DFT results

r²SCAN+rVV10 with HSE06 band edges gives a Li(Cd) center in Cd2 S1 Se1 (space group P-4m2) (in the growth that favours it most) a defect formation energy at mid-gap of 0.46 eV.
r²SCAN with HSE06 band edges predicts that F on O's site in β-MgMoO4 (space group C2/m) (site 8j at 0.14 0.36 0.61, in the growth that favours it most) (remark: further charges may be stable) has an E_form at the VBM (q = +1) of -2.06 eV and an E_form at the VBM (q = 0) of 1.45 eV.
r²SCAN+rVV10 shifted to the HSE06 gap predicts that Mo1 Se2 Te2 W1 (space group P3m1) has a calculated absorption onset relative to the band gap of 0.85 eV, a lowest photon energy with direct absorption coefficient α_dir ≥ 10 μm⁻¹ of 1.64 eV, a direct optical absorption coefficient α at λ = 589 nm of 24 per μm and a η_max of an ideal 0.5 μm thick solar cell (direct transitions only) of 10.1 %.
DFT-r2SCAN predicts that Ag4 Mn1 S8 Y3 (space group C2/m) has a hole eff. mass (12° from a) of 0.53 m0, a mh* along b of 0.77 m0 and a mh at 12° to the (001) plane normal of 0.99 m0.
r²SCAN+rVV10 with HSE06 band edges predicts that a Ba(Hg) center in Ba1 Hg1 Se2 (space group Pmc21) (site 2b at 0.5 0.14 0.51, in the growth that favours it most) has an E_form at the VBM (q = +2) of 1.35 eV, an E_form at the VBM (q = +1) of 0.94 eV, an E_form at the VBM (q = 0) of 1.29 eV and an E_form at the VBM (q = -2) of 5.00 eV.
r²SCAN+rVV10 predicts that Cl7 Hg2 K1 Rb2 (space group I4/mmm) has a V/N of 30 A^3/atom.
DFT-r2SCAN gives Si on Hf's site next to Ta on Hf's site in HfO2 (space group Pca21) (remark: some electrons of Si_Hf–Ta_Hf(-6) may be the host's own; Si_Hf–Ta_Hf(-6) may not be converged; some electrons of Si_Hf–Ta_Hf(-7) may be the host's own; Si_Hf–Ta_Hf(-7) may not be converged; the host may rearrange around Si_Hf–Ta_Hf(-6)) a transition level (−6/−7) above Ev of 5.00 eV.
DFT-r2SCAN gives Ga3 Nb1 Ni12 (space group P4/mmm) a normalized volume derivative of the magnetic moment, (V/M)(dM/dV) of 1.15 and a bulk modulus under hydrostatic loading of 210 GPa.
DFT-r2SCAN gives Cu4 Sc1 Zn2 (space group I4/mmm) a shear modulus of 40.6 GPa, a Young modulus of 110 GPa, a Poisson coefficient of 0.35, a density of 7.50 g/cc, a bulk modulus under hydrostatic loading of 124 GPa and a universal anisotropy of 0.88.
DFT-r2SCAN predicts that CaV2O6 (calcium metavanadate) (space group C2/c) (at 300 K) has a median phonon group velocity (heat-carrying modes, κ_max direction) of 2.4 km s⁻¹.
DFT-r2SCAN predicts that Pd4InSn12 (space group Im-3) has a density of states at the Fermi level of 0.38 per eV per atom.
DFT-HSE06 gives the F(O)–Hf(Ga) pair in monoclinic gallium oxide a binding energy of the complex (Fermi level at the host's own trapped hole's level, > 0 is attractive) of -0.64 eV, a binding energy of the complex (EF = Ev + Eg/2, > 0 is attractive) of -0.64 eV, a binding energy of the complex (n-type limit, EF = Ec, > 0 is attractive) of -0.64 eV and a binding energy of the complex (neutral pair from neutral constituents, > 0 is attractive) of -0.64 eV.